formula	functional	remark	thermal conductivity (Allen-Feldman, 300 K) [W/mK]	thermal diffusivity a (T = 300 K) [mm²/s]
amorphous lead tellurium oxide (Pb/(Pb+Te) = 0.4)	r²SCAN+rVV10	a learned potential made the glass; this method failed its lab check; its conductivities tend to be low	0.389	0.204
amorphous Hf95Si5 oxide	r²SCAN+rVV10	a learned potential made the glass; this method failed its lab check; its conductivities tend to be low	0.814	0.326
amorphous Ge23Sb18Si18Se41	r²SCAN+rVV10	a learned potential made the glass; this method failed its lab check; its conductivities tend to be low	0.159	0.119
amorphous Se-In-Sb-Ge (19 at.% In, 19 at.% Sb and 13 at.% Ge, balance Se)	r²SCAN+rVV10	a learned potential made the glass; this method failed its lab check; its conductivities tend to be low	0.182	0.131
amorphous silicon barium titanium oxide (Ba/(Si+Ba+Ti) = 0.33, Ti/(Si+Ba+Ti) = 0.17)	r²SCAN+rVV10	a learned potential made the glass; this method failed its lab check; its conductivities tend to be low	0.567	0.303
amorphous silicon aluminum germanium oxide (Al/(Si+Al+Ge) = 0.4, Ge/(Si+Al+Ge) = 0.1)	r²SCAN+rVV10	a learned potential made the glass; this method failed its lab check; its conductivities tend to be low	0.939	0.479
amorphous ZTO (Zn:Sn = 74:26)	r²SCAN+rVV10	a learned potential made the glass; this method failed its lab check; its conductivities tend to be low	0.814	0.300
amorphous silicon lithium oxide (Si0.95Li0.05O1.925)	r²SCAN+rVV10	a learned potential made the glass; this method failed its lab check; its conductivities tend to be low	0.965	0.575
amorphous As47Te53	r²SCAN+rVV10	a learned potential made the glass; this method failed its lab check; its conductivities tend to be low	0.130	0.104
amorphous Se-As-In-S (21 at.% As, 17 at.% In and 6 at.% S, balance Se)	r²SCAN+rVV10	a learned potential made the glass; this method failed its lab check; its conductivities tend to be low	0.165	0.117
amorphous tin zinc zirconium tungsten oxide (Zn/(Sn+Zn+Zr+W) = 0.23, Zr/(Sn+Zn+Zr+W) = 0.14, W/(Sn+Zn+Zr+W) = 0.09)	r²SCAN+rVV10	a learned potential made the glass; this method failed its lab check; its conductivities tend to be low	0.766	0.313
amorphous Si-H-C-O (30 at.% H, 19 at.% C and 7 at.% O, balance Si, ρ = 2.209 g/cm³)	r²SCAN+rVV10	a learned potential made the glass; this method failed its lab check; its conductivities tend to be low	0.618	0.331
amorphous Te-Sb-Ge (40 at.% Sb and 6 at.% Ge, balance Te)	r²SCAN+rVV10	a learned potential made the glass; this method failed its lab check; its conductivities tend to be low	0.152	0.132
amorphous Se-S-P (13 at.% S and 10 at.% P, balance Se)	r²SCAN+rVV10	a learned potential made the glass; this method failed its lab check; its conductivities tend to be low	0.125	0.0985
amorphous B60N30C10 at 2.279 g/cm³	r²SCAN+rVV10	a learned potential made the glass; this method failed its lab check; its conductivities tend to be low	1.57	0.735
amorphous Te-Ge-Sb (23 at.% Ge and 23 at.% Sb, balance Te)	r²SCAN+rVV10	a learned potential made the glass; this method failed its lab check; its conductivities tend to be low	0.168	0.137